Simulation summary

* Mn2V3AlS8 (space group R-3m): r2SCAN+rVV10 (remark: another spin order may be lower) total magnetic moment per formula unit 3.99 μB
* Cs4KMn3Br12 (space group Im-3m, No. 229): r2SCAN+U+rVV10 total spin moment 14.0 μB/formula unit
* BaNi4O8 (space group R-3m, No. 166): r2SCAN+U total spin moment per formula unit 0.00 μB
* TaNbSi2N6 (space group Pm, No. 6): r2SCAN total spin moment per formula unit 0.00 μB
* TiTa2W (space group F-43m, No. 216): r2SCAN+rVV10 total magnetic moment 0.00 μB per formula unit
* Sr2CuWO6 (space group I4/m): LDA net moment 0.00 μB/formula unit
* Fe4Co3 (space group I4/mmm, No. 139): PBEsol total spin moment per formula unit 15.85 μB
* Ag3SbSe4 (space group Pmn21, No. 31): r2SCAN+rVV10 magnetic moment 0.00 μB per formula unit